Computed values

Sc4SbS2 (Cmcm, #63); PBEsol + spin-orbit coupling; λ: 0.25; relative contribution of the three lowest phonon branches to λ: 27 %; superconducting critical temperature Tc: 0.00 K; superconducting Tc from anisotropic theory: 0.00 K; Sommerfeld constant γ including the electron-phonon factor (1 + λ): 7.5 mJ/(K² mol of formula units); density of states at the Fermi level for both spins: 0.37 per eV per atom
CsNa2Mn2F7 (I4/mmm); PBE+U; mean atomic volume: 16 Å^3/atom
Co2IrSb6 (P-31m, #162); r2SCAN; principal component of the electric field gradient at the cobalt site: 2.12 ×10²¹ V/m²; cobalt electric field gradient (EFG) asymmetry parameter: 0.00; magnitude of the Co quadrupole coupling constant: 21.5 MHz; highest nuclear quadrupole resonance frequency of cobalt: 4.61 MHz; principal component of the electric field gradient at the antimony site: 28.4 ×10²¹ V/m²; antimony electric field gradient (EFG) asymmetry parameter: 0.26
Rb3InSe3 (C2/m, #12); r²SCAN+rVV10; convex hull distance ΔE_hull: 0.0 meV/atom; cohesive energy (E_coh): 3.14 eV per atom; crystal density: 3.90 g/cm^3
AgCdInPo3 (Cm, #8); Boltzmann equation in r²SCAN (remark: without scattering by electrons; metallic, and in good metals electrons carry most of the heat; the lattice part leaves out scattering by electrons, so may be too high); highest-to-lowest directional ratio of lattice thermal conductivity κl at 300 K obtained by solving the BTE with r2SCAN force constants: 1.23; minimum over directions of the lattice thermal conductivity κl at 300 K from r2SCAN Boltzmann transport: 0.70 W/m-K; isotropic average of the lattice thermal conductivity at 300 K at the r2SCAN level: 0.77 W/m-K
NbMoN2 (P-6m2); r2SCAN; shear modulus G: 197 GPa; E-modulus: 497 GPa
TlAlPAs (Cm, #8), on the lattice of InAlPAs; M06; theoretical minimum direct energy gap: 1.718 eV
Sc2TiTaN4 (P2/m, #10); r2SCAN; Sc 3d PDOS per atom integrated over occupied states: 1.6; EF-referenced center of mass of the occupied Sc 3d partial DOS: -4.34 eV; Ti 3d PDOS per atom integrated over occupied states: 2.4; EF-referenced center of mass of the occupied Ti 3d partial DOS: -3.74 eV; Ta 5d PDOS per atom integrated over occupied states: 3.1; EF-referenced center of mass of the occupied Ta 5d partial DOS: -4.83 eV
LTO Nd2NiO4; r²SCAN+U and HSE06; wavenumber ν̃ of the most intense IR line: 269 1/cm; highest infrared intensity among the vibrational modes: 1620 km/mol; summed IR intensity ΣI_IR: 5373 km/mol; highest polar longitudinal optical phonon frequency: 706 1/cm
Ac2NSeBr (C2/m, #12); HSE06; theoretical direct band gap: 2.56 eV; theoretical band gap including spin-orbit coupling: 1.91 eV; theoretical Eg^dir (with SOC): 2.53 eV
Sr2ZnOsO6 (P21/c); r2SCAN; E_f: -2.2 eV per atom
CdSb2O6 (P-31m, #162); r2SCAN; bulk modulus B: 128 GPa